With DFT-HSE06, we obtain for LiMoTa2 (P4/mmm) a unit cell volume (4 atoms) of 64.08 Å³.
With DFT-r2SCAN, we obtain for Mo5Si2 (C2/c) a unit cell volume of 2026 Å³, a number of formula units Z of 20 and a volume per atom of 14.47 Å³.
Calculations on RuO3 (P21) with HSE06+D3 yield a unit-cell volume of 112.2 Å³, a number of atoms in the cell of 8 and a volume per atom of 14.03 Å³.
With DFT-PBE, we obtain for MgCdSn2S4 (Amm2) a unit-cell volume of 468.6 Å³ and a number of formula units Z of 2.